Calculated properties

## monoclinic NaBaCr₂F₉ [P2₁/c, No. 14]
r²SCAN+U results
electron effective mass m_n* (density of states): 14 m0
N_c at 300 K: 1.3e+21 per cm³
energy offset of the next same-spin conduction band: 0.00 eV
hole effective mass m_p*: 37 m0
valence-band density-of-states effective mass: 17 m0
valence-band effective DOS at 300 K: 1.8e+21 per cm³

## C12H17PS [P1]
r²SCAN+rVV10 results
electron effective mass m_n* (density of states): 9.1 m0
N_c at 300 K: 6.9e+20 per cm³
energy of the next conduction band above the lowest one: 0.07 eV
hole effective mass m_p*: 8.6 m0
valence-band density-of-states effective mass: 11 m0
valence-band effective DOS at 300 K: 9.4e+20 per cm³

## triclinic FeTe₆O₁₃ [P-1, No. 2]
r²SCAN+U results
electron effective mass m_n* (density of states): 8.4 m0
N_c at 300 K: 6.1e+20 per cm³
energy offset of the next same-spin conduction band: 0.01 eV
valence-band density-of-states effective mass: 21 m0
valence-band effective DOS at 300 K: 2.4e+21 per cm³
valence-band separation E_v1 − E_v2 within the VBM spin channel: 1.22 eV

## LiFeWO4Cl [P21/m]
r²SCAN+U results
electron effective mass m_n* (density of states): 6.7 m0
N_c at 300 K: 4.4e+20 per cm³
energy offset of the next same-spin conduction band: 0.00 eV
hole effective mass m_p*: 10 m0
valence-band density-of-states effective mass: 11 m0
valence-band effective DOS at 300 K: 9.7e+20 per cm³

## triclinic C₃₂H₂₄N₂O₂ [P-1, No. 2]
r²SCAN+rVV10 results
electron effective mass m_n* (density of states): 10 m0
N_c at 300 K: 7.9e+20 per cm³
energy of the next conduction band above the lowest one: 0.04 eV
hole effective mass m_p*: 2.7 m0
valence-band density-of-states effective mass: 5.1 m0
valence-band effective DOS at 300 K: 2.9e+20 per cm³

## CaTbInBr6 [P-31c]
r²SCAN+rVV10 results
electron effective mass m_n* (density of states): 2.6 m0
N_c at 300 K: 1e+20 per cm³
energy of the next conduction band above the lowest one: 0.00 eV
hole effective mass m_p*: 0.79 m0
valence-band density-of-states effective mass: 0.75 m0
valence-band effective DOS at 300 K: 1.6e+19 per cm³

## Cs3BeF5 [I4/mcm]
r2SCAN results
electron effective mass m_n* (density of states): 0.46 m0
N_c at 300 K: 7.8e+18 per cm³
energy of the next conduction band above the lowest one: 0.85 eV
hole effective mass m_p*: 2.7 m0
valence-band density-of-states effective mass: 17 m0
valence-band effective DOS at 300 K: 1.7e+21 per cm³

## monoclinic Zn₃SnF₈ [Cm, No. 8]
r2SCAN results
electron effective mass m_n* (density of states): 1.3 m0
N_c at 300 K: 3.9e+19 per cm³
energy of the next conduction band above the lowest one: 1.09 eV
hole effective mass m_p*: 2.8 m0
valence-band density-of-states effective mass: 5.7 m0
valence-band effective DOS at 300 K: 3.4e+20 per cm³